Computed values

## BaCdSiTe<sub>4</sub> [I-4]
r²SCAN+rVV10 results
total magnetic moment: 0.00 μB per formula unit

## LaCu<sub>4</sub>Al [Cmmm]
DFT (r2SCAN) results
total magnetic moment: 0.00 μB per formula unit

## Bi<sub>2</sub>Re<sub>2</sub>O<sub>9</sub> [I4/mmm]
DFT (r2SCAN) results
total magnetic moment: 0.00 μB per formula unit

## Pt<sub>3</sub>Al<sub>5</sub>Si [P3m1]
DFT (r2SCAN) results
total magnetic moment: 0.00 μB per formula unit

## Mn<sub>9</sub>Si<sub>2</sub>B<sub>8</sub> [Immm]
DFT (r2SCAN) results
remark: the magnetic order is undecided
total magnetic moment: 9.15 μB per formula unit

## LaFeWO<sub>6</sub> [Pc]
r²SCAN+U results
total magnetic moment: 0.00 μB per formula unit

## Fe3CoRh12 [P4/mmm]
DFT (r2SCAN) results
total magnetic moment: 8.03 μB per formula unit

## Mn3FeGe3 [C2/m]
DFT (r2SCAN) results
total magnetic moment: 11.41 μB per formula unit

## Ti<sub>3</sub>Mo<sub>2</sub>Si<sub>3</sub> [P6<sub>3</sub>/mcm]
DFT (r2SCAN) results
total magnetic moment: 0.00 μB per formula unit

## BeAl<sub>2</sub>SiN<sub>4</sub> [I-42m]
r²SCAN+rVV10 results
total magnetic moment: 0.00 μB per formula unit

## RbSr<sub>2</sub>IrO<sub>5</sub> [Immm]
DFT (r2SCAN) results
total magnetic moment: 0.00 μB per formula unit

## BaPdPtSb<sub>2</sub> [P4/nmm]
DFT (r2SCAN) results
total magnetic moment: 0.00 μB per formula unit

## CoNi<sub>5</sub> [Cmmm]
hybrid DFT (HSE06) results
total magnetic moment: 5.97 μB per formula unit

## CaCoO<sub>2</sub> [P2<sub>1</sub>/m]
DFT (r2SCAN) results
total magnetic moment: 0.00 μB per formula unit

## BaNi<sub>2</sub>N<sub>2</sub>O<sub>8</sub> [R-3]
PW91 results
total magnetic moment: 0.00 μB per formula unit

## Li<sub>3</sub>Au<sub>2</sub>Sn<sub>2</sub> [P-4m2]
DFT (r2SCAN) results
total magnetic moment: 0.00 μB per formula unit